r²SCAN run on BaCuTe₂O₇ (Ama2) finished: ∂P_a/∂T at constant strain at 300 K = 2.7 MPa/K, compressive thermal stress along b per unit temperature rise in a fixed cell at 300 K = 2.0 MPa/K, ∂P_c/∂T at constant strain at 300 K = 3.1 MPa/K
r²SCAN run on Ru (ruthenium) (P6₃/mmc) finished: ∂P_a/∂T at constant strain at 300 K = 8.5 MPa/K, compressive thermal stress along b per unit temperature rise in a fixed cell at 300 K = 8.5 MPa/K, ∂P_c/∂T at constant strain at 300 K = 7.0 MPa/K
r2SCAN+rVV10 run on AgAlTe2 (I-42d) finished: ∂P_a/∂T at constant strain at 300 K = 1.1 MPa/K, compressive thermal stress along b per unit temperature rise in a fixed cell at 300 K = 1.1 MPa/K, ∂P_c/∂T at constant strain at 300 K = 0.82 MPa/K
r²SCAN run on Ti₆C₂N (P4₂/mnm) finished: ∂P_a/∂T at constant strain at 300 K = 3.1 MPa/K, compressive thermal stress along b per unit temperature rise in a fixed cell at 300 K = 3.1 MPa/K, ∂P_c/∂T at constant strain at 300 K = 3.4 MPa/K
r²SCAN run on GeSi₇O₁₆ (P3₁21) finished: ∂P_a/∂T at constant strain at 300 K = 0.91 MPa/K, compressive thermal stress along b per unit temperature rise in a fixed cell at 300 K = 0.91 MPa/K, ∂P_c/∂T at constant strain at 300 K = 0.63 MPa/K
r²SCAN run on alpha-zirconium finished: ∂P_a/∂T at constant strain at 300 K = 1.6 MPa/K, compressive thermal stress along b per unit temperature rise in a fixed cell at 300 K = 1.6 MPa/K, ∂P_c/∂T at constant strain at 300 K = 1.9 MPa/K
r²SCAN run on Ca4IrO6 (R-3c) finished: ∂P_a/∂T at constant strain at 300 K = 4.1 MPa/K, compressive thermal stress along b per unit temperature rise in a fixed cell at 300 K = 4.1 MPa/K, ∂P_c/∂T at constant strain at 300 K = 5.6 MPa/K
r²SCAN run on LaPt (Cmcm) finished: ∂P_a/∂T at constant strain at 300 K = 3.0 MPa/K, compressive thermal stress along b per unit temperature rise in a fixed cell at 300 K = 3.1 MPa/K, ∂P_c/∂T at constant strain at 300 K = 3.5 MPa/K